When Ag3BrCl3 (space group P21/m) is calculated with r2SCAN+rVV10, the D(EF) is 0.57 per eV per atom.

When Cu2InSn (space group Pmm2) is calculated with r²SCAN, the D(EF) is 0.38 per eV per atom.

We ran r²SCAN on FeRh12Pt3 (space group P4/mmm) and found that its D(EF) is 1.33 per eV per atom.

When Ti2Pt8Ge (space group Immm, no. 71) is calculated with r²SCAN, the D(EF) is 0.23 per eV per atom.